First-principles data

r2SCAN+rVV10 gives ordered SnI<sub>1.5</sub>Cl<sub>0.5</sub> in C2/m a volume of the unit cell of 879.4 Å³ and a number of atoms in the cell of 24.
PET-MAD-S 1.6 (machine-learned potential) predicts that tungsten ruthenium germanide (WRuGe<sub>2</sub>) in Fm-3m has a unit cell volume of 229.5 Å³ and a number of formula units Z of 4.
PET-MAD-S 1.6 (machine-learned potential) gives barium magnesium arsenide (Ba<sub>3</sub>Mg<sub>2</sub>As<sub>4</sub>) in C2/m a volume of the conventional unit cell of 535.7 Å³ and a number of atoms in the cell of 18.
DFT (r2SCAN) gives GdH<sub>2</sub>O<sub>4</sub>Y in Pm a cell volume of 90.56 Å³ and a number of formula units Z of 1.
DFT (r2SCAN) predicts that wurtzite TeZn in P6<sub>3</sub>mc has a volume of the conventional unit cell of 114.3 Å³ and a number of formula units Z of 2.
GFN1-xTB (tight binding) predicts that alpha-GaN has a unit-cell volume of 51.84 Å³, a number of atoms in the cell of 4 and a volume per atom of 12.96 Å³.
r2SCAN+U gives cobalt chromium oxide (CoCrO<sub>4</sub>) in I4<sub>1</sub>md a unit cell volume of 216.2 Å³ and a number of formula units Z of 4.
DFT (PBE) gives barium gadolinium niobium oxide (Ba<sub>2</sub>GdNbO<sub>6</sub>) in I4/m a unit cell volume of 312.4 Å³ and a number of atoms in the cell of 20.
r2SCAN+rVV10 predicts that potassium europium chloride (KEuCl<sub>3</sub>) in R-3 has a conventional cell volume (hexagonal axes, 30 atoms) of 971.7 Å³ and a volume per atom of 32.39 Å³.
DFT (r2SCAN) gives barium calcium titanium oxide (BaCaTi<sub>2</sub>O<sub>6</sub>) in P4mm (remark: doubtful: it relaxed to a cell whose proportions differ from the given one's by over 8%) a unit cell volume of 122.5 Å³ and a number of atoms in the cell of 10.
RPBE predicts that chromium chloride (CrCl<sub>2</sub>) in Pnnm (remark: it relaxed far from the starting structure) has a volume of the unit cell (6 atoms) of 229.9 Å³.
DFT (PBE) gives thallium chloride (TlCl) in Fm-3m a cell volume V of 278.2 Å³ and a number of formula units Z of 4.
DFT (PBEsol) predicts that yttrium indium vanadium oxide (YInV<sub>2</sub>O<sub>8</sub>) in I-4m2 has a cell volume of 304.3 Å³ and a number of atoms in the cell of 24.
SevenNet-0 (machine-learned potential) predicts that CCuNS in P6<sub>3</sub>mc has a conventional cell volume of 140.0 Å³ and a number of formula units Z of 2.
DFT (r2SCAN) gives ruthenium zinc silicide (Ru<sub>2</sub>ZnSi) in Fm-3m a conventional cell volume (16 atoms) of 203.5 Å³.
hybrid DFT (HSE06) predicts that sodium lithium rhodium hydride (Na<sub>2</sub>LiRhH<sub>6</sub>) in P-3m1 has a unit cell volume (Z = 1) of 116.2 Å³.
DFT (r2SCAN) gives hafnium iridium selenide (HfIrSe<sub>4</sub>) in P2/m a unit cell volume (6 atoms) of 141.4 Å³.
DFT (PBEsol) predicts that Sn5Se4Te in I4/mmm has a unit cell volume of 546.2 Å³ and a number of atoms in the cell of 20.
DFT (r2SCAN) gives Cd<sub>2</sub>Se<sub>3</sub>Sn<sub>2</sub>Te in P4mm a conventional cell volume of 212.4 Å³ and a number of atoms in the cell of 8.
DFT (r2SCAN) gives zirconium zinc tin carbide (Zr<sub>4</sub>ZnSnC<sub>2</sub>) in P-6m2 a volume of the unit cell of 140.7 Å³ and a number of formula units Z of 1.
MACE-MPA-0 (machine-learned potential) predicts that the W-Mn compound WMn in Cmmm has a unit cell volume of 55.93 Å³ and a number of atoms in the cell of 4.
TPSSh gives potassium niobium selenide (K<sub>3</sub>NbSe<sub>4</sub>) in I-43m a cell volume V (16 atoms) of 535.5 Å³.
r2SCAN+rVV10 predicts that C<sub>9</sub>H<sub>4</sub>Ag<sub>2</sub>N<sub>2</sub>O<sub>3</sub> in C2/c has a unit cell volume (160 atoms) of 2014 Å³ and a volume per atom of 12.59 Å³.
SevenNet-0 (machine-learned potential) predicts that Pb3GeS4 in P4/mmm has a unit cell volume (8 atoms) of 205.2 Å³ and a volume per atom of 25.65 Å³.
DFT (r2SCAN) predicts that zirconium rhodium germanide (ZrRh<sub>3</sub>Ge<sub>2</sub>) in P2<sub>1</sub>/m has a unit cell volume of 184.6 Å³ and a number of atoms in the cell of 12.
PBEsol+D3 gives Mg<sub>6</sub>S<sub>5</sub>Te in Cm a volume of the conventional unit cell of 572.7 Å³ and a number of formula units Z of 2.
RPBE predicts that strontium silicide (SrSi<sub>2</sub>) in P6/mmm has a volume of the conventional unit cell of 71.47 Å³ and a number of atoms in the cell of 3.
DFT (r2SCAN) predicts that Rb2CrCl4 in I4/mmm has a volume of the conventional unit cell of 402.9 Å³ and a number of formula units Z of 2.
DFT (r2SCAN) gives Pb2Sn3HgTe6 in C2/m a unit cell volume of 781.0 Å³ and a number of formula units Z of 2.
DFT (PBEsol) predicts that cubic K<sub>3</sub>Sb has a cell volume V of 586.4 Å³, a number of formula units Z of 4 and a volume per atom of 36.65 Å³.
DFT (PBEsol) predicts that Ni3Si in Pm-3m has a cell volume of 41.48 Å³ and a number of atoms in the cell of 4.
r2SCAN+rVV10 gives barium lead uranium oxide (Ba<sub>2</sub>PbUO<sub>6</sub>) in R-3 a unit cell volume (hexagonal axes) of 522.3 Å³ and a number of atoms in the cell of 30.